Computed values

Compound  Space group  System  Functional  Result
orthorhombic CsCuCdSe2  Cmme  -  r2SCAN meta-GGA  one-third of the trace of the high-frequency dielectric tensor 4.951; isotropically averaged refractive index n(λ → ∞) 2.225
trigonal RbAgCeBr6  P-31c  -  r2SCAN+rVV10  m_h (∥ ab) 12 m0
Zr2Te  Pnma  -  r2SCAN meta-GGA  Zr rms displacement from equilibrium along a, ⟨u_a²⟩^(1/2), at 298 K 0.075 Å; root-mean-square displacement of zirconium atoms along b at 298 K 0.076 Å; square root of the c-axis mean-square displacement (MSD) of Zr at 298 K 0.073 Å; Te rms displacement from equilibrium along a, ⟨u_a²⟩^(1/2), at 298 K 0.071 Å; root-mean-square displacement of tellurium atoms along b at 298 K 0.070 Å; square root of the c-axis mean-square displacement (MSD) of Te at 298 K 0.073 Å
triclinic Cs2Sb3O(PO4)3  P-1  121Sb Mössbauer parameters  r2SCAN meta-GGA  average isomer shift relative to InSb -5.09 mm/s
trigonal Y2CuAl3  P3m1  Ag substituting for Cu, 1 in 4  r2SCAN meta-GGA  ΔE_sub 0.0 eV
orthorhombic Co2AlB2  Cmmm  (010) surface plane, top layer half a plane of Al, then Co  r2SCAN meta-GGA  E_surf 2.1 J m-2
Y2CrCoSi2C  Cm  -  r2SCAN + SOC  μ_orb of Cr (spins ∥ b) -0.008 Bohr magnetons
cubic Ba2PdPtZn6  Fm-3m  -  r2SCAN meta-GGA  barium electric field gradient (V_zz) 0.00 ×10²¹ V/m²; palladium electric field gradient (V_zz) 0.00 ×10²¹ V/m²; platinum electric field gradient (V_zz) 0.00 ×10²¹ V/m²; zinc electric field gradient (V_zz) -14.0 ×10²¹ V/m²; electric field gradient asymmetry η at the zinc nucleus 0.00; Zn quadrupolar coupling constant C_Q (absolute value) 41.3 MHz
monoclinic Sn6Se5S  C2/m  -  r2SCAN+rVV10  solar-weighted absorptance of an optically thick sample 42 %; T_lum (film thickness 10 nm) 10 %; hyperbolic spectral bandwidth Δ(ħω) 0.00 eV; avg. Im ε_inter for λ from 800 to 2500 nm 21
triclinic C16H15NO4S  P-1  -  HSE06 hybrid DFT  calculated lowest direct bandgap 3.98 eV; calculated band gap in the presence of spin-orbit coupling 3.98 eV
monoclinic NaCa2PuS4  P2/m  -  r2SCAN meta-GGA  spontaneous magnetization 0.31 T
PrSI  R-3m  -  r2SCAN+rVV10  formation energy per atom -2.1 eV atom⁻¹